ReMgO$_3$ in R3c, #161 | DFT (r2SCAN) | net magnetic moment: 0.00 μB per formula unit
NiSr in P6$_3$/mmc, #194 | DFT (r2SCAN) | net moment per formula unit: 0.17 μB
α-KrF$_2$ | r2SCAN+rVV10 | magnetic moment: 0.00 μB per formula unit
MoV$_4$C$_4$ in I4/m, #87 | DFT (r2SCAN) | total spin moment: 0.00 μB/formula unit
BaMgTe$_2$O$_6$ in Pnma, #62 | DFT (r2SCAN) | magnetic moment: 0.00 μB/formula unit
NbI$_2$Cl$_3$ in P2$_1$, #4 | r2SCAN+rVV10 | magnetic moment: 0.00 μB per formula unit
ZnHgAg$_2$Cs$_2$As$_2$ in C2/m, #12 | r2SCAN+rVV10 | net moment per formula unit: 0.00 μB
Cs4ZnSe3 in P2_1/m | r2SCAN+rVV10 | net moment: 0.00 μB/formula unit
CdMgEu in P$\bar{6}$2m, #189 | DFT (r2SCAN) | total magnetic moment: 7.79 μB per formula unit
Zn$_6$CoMn in Fm$\bar{3}$m, #225 | WC (remark: another spin order may be lower) | net moment: 3.26 μB/formula unit
IrKTe$_2$ in R$\bar{3}$m, #166 | DFT (r2SCAN) | total spin moment: 0.00 μB/formula unit
Ge$_2$BrCl$_3$ in P3m1, #156 | optB86b-vdW | total magnetic moment per formula unit: 0.00 μB
Ni6CuGe in P-6m2 | DFT (LDA) (remark: another spin order may be lower) | total spin moment: 1.10 μB/formula unit
Au$_4$Pd$_{15}$Mn in P4/mmm, #123 | DFT (r2SCAN) | magnetic moment: 7.61 μB/formula unit
GaInMgS$_4$ in I$\bar{4}$, #82 | DFT (r2SCAN) | net magnetic moment: 0.00 μB per formula unit
TlCr2SnO8 in C2/m | r2SCAN+U | total magnetic moment: 1.00 μB per formula unit